DFT results

Crystal  Symmetry  Case  Functional  Remark  Result
GaAs (gallium monoarsenide)  -  Be–Ga defect pair (BeGa–GaAs)  DFT-HSE06  shallow levels aren't counted  highest stable charge state 1 e; minimum stable defect charge q -2 e
BN  F-43m  S on N's site next to S on N's site  DFT-HSE06  shallow levels aren't counted  highest stable charge state 2 e; minimum stable defect charge q 0 e
baddeleyite (zirconium(IV) oxide)  -  Sr–Y defect pair (SrZr–YZr)  DFT-HSE06  the host may rearrange around Sr_Zr–Y_Zr(0); shallow levels aren't counted  highest stable charge state 0 e
HfO2  Pca21  Ti on Hf's site next to interstitial H  DFT-HSE06  shallow levels aren't counted  highest stable charge state 2 e
wurtzite AlN  P63mc  B on Al's site next to interstitial H  DFT-HSE06  shallow levels aren't counted  highest stable charge state 1 e; minimum stable defect charge q -1 e
diamond cubic Si  Fd-3m  Se on Si's site next to Se on Si's site  DFT-HSE06  shallow levels aren't counted  highest stable charge state 2 e; minimum stable defect charge q 0 e
hexagonal La2O3  P-3m1  La vacancy  DFT-HSE06  the host may rearrange around v_La(0); shallow levels aren't counted  highest stable charge state 0 e
alpha-quartz silicon(IV) oxide  P3_221  C–Na defect pair (C_O–Na_i)  DFT-HSE06  C_O–Na_i(+3) may not be converged; the host may rearrange around C_O–Na_i(+3); shallow levels aren't counted  highest stable charge state 3 e
GaN (gallium mononitride)  -  Cd–vacancy defect pair (CdGa–VGa)  DFT-HSE06  Cd_Ga–v_Ga(+2) can rearrange into a lower defect; the host may rearrange around Cd_Ga–v_Ga(+2); Cd_Ga–v_Ga can rearrange into a lower defect; shallow levels aren't counted  highest stable charge state 2 e
bixbyite diindium trioxide  Ia-3  Mg–Mg defect pair (MgIn–MgIn)  DFT-HSE06  the host may rearrange around Mg_In–Mg_In(+1); shallow levels aren't counted  highest stable charge state 1 e
InP (indium monophosphide)  -  Be–Cd defect pair (BeIn–CdIn)  DFT-HSE06  the host may rearrange around Be_In–Cd_In(0); shallow levels aren't counted  highest stable charge state 0 e
4H-carborundum  -  F–vacancy defect pair (FC–VSi)  DFT-HSE06  shallow levels aren't counted  highest stable charge state 2 e; minimum stable defect charge q -3 e
β-trisilicon tetranitride  P6_3/m  C–Ti defect pair (CN–TiSi)  DFT-HSE06  shallow levels aren't counted  highest stable charge state 1 e; minimum stable defect charge q -2 e
cuprite (red copper oxide)  -  Na–H defect pair (Na_Cu–H_i)  DFT-HSE06  shallow levels aren't counted  highest stable charge state 1 e
monoclinic InGaZnO4 (indium gallium zinc oxide)  P2/m  indium–oxygen divacancy (VIn–VO), atomically ordered alloy  DFT-HSE06  the host may rearrange around v_In–v_O(+2); a lower state of v_In–v_O(+2) may be missing; shallow levels aren't counted  highest stable charge state 2 e
ordered Hf0.5Zr0.5O2  Pc  Sr–Ti defect pair (SrHf–TiHf), atomically ordered alloy  DFT-HSE06  the host may rearrange around Sr_Hf–Ti_Hf(+1); a lower state of Sr_Hf–Ti_Hf(+1) may be missing; shallow levels aren't counted  highest stable charge state 1 e